Q: What does DFT (r2SCAN) give for NiAs-type MgSe?
A: The unit-cell volume is 82.20 Å³, the number of atoms in the cell is 4 and the volume per atom is 20.55 Å³.

Task: estimate the r²SCAN+D3(BJ) result for C4H5NO4S in P-1, triclinic.
Answer: unit-cell volume 295.0 Å³ and number of formula units Z 2

Task: estimate the DFT (PBEsol) result for BiSb3Ge2O10 in P1, triclinic.
Answer: unit-cell volume (Z = 1) 229.4 Å³

Q: What does DFT (PBEsol) give for AgBS2 in R3m, rhombohedral?
A: The unit-cell volume (hexagonal axes) is 190.9 Å³ and the number of formula units Z is 3.

Q: What does hybrid DFT (HSE06) give for FrLiCuPo2 in I-4m2, tetragonal?
A: The unit-cell volume is 329.1 Å³ and the number of formula units Z is 2.

Task: estimate the r²SCAN+rVV10 result for NaTlPbO2 in C2/m, monoclinic.
Answer: unit-cell volume (Z = 4) 369.6 Å³

Task: estimate the r²SCAN+rVV10 result for Fr2KTlCl6 in Fm-3m, cubic.
Answer: unit-cell volume 1338 Å³ and number of formula units Z 4

Q: What does SevenNet-0 (machine-learned potential) give for Nb in Fm-3m?
A: The unit-cell volume is 75.60 Å³ and the number of atoms in the cell is 4.

Q: What does DFT (r2SCAN) give for TbNbRu2 in Fm-3m, cubic?
A: The unit-cell volume is 277.8 Å³ and the number of atoms in the cell is 16.

Q: What does DFT (PBE) give for delta-TiN?
A: The unit-cell volume (8 atoms) is 76.90 Å³.

Task: estimate the SCAN result for omeiite (OsAs2) in Pnnm, orthorhombic.
Answer: unit-cell volume (6 atoms) 100.6 Å³ and volume per atom 16.77 Å³

Q: What does MACE-MPA-0 (machine-learned potential) give for YC6 in P63/mmc?
A: The unit-cell volume (Z = 2) is 156.8 Å³.

Q: What does PET-OMat-S (machine-learned potential) give for MgHgSeTe in P3m1, trigonal?
A: The unit-cell volume (4 atoms) is 127.7 Å³.

Q: What does DFT (PBE) give for Mg2Tb3Nd5Ni2 in F-43m?
A: The unit-cell volume (96 atoms) is 2674 Å³ and the volume per atom is 27.85 Å³.

Task: estimate the hybrid DFT (HSE06) result for Ba3CaHf2O8 in P-3m1, trigonal.
Answer: unit-cell volume 251.5 Å³ and number of formula units Z 1

Task: estimate the PET-OMat-S (machine-learned potential) result for Au2Ag2Sn in C2/c, monoclinic.
Answer: unit-cell volume 383.2 Å³ and number of formula units Z 4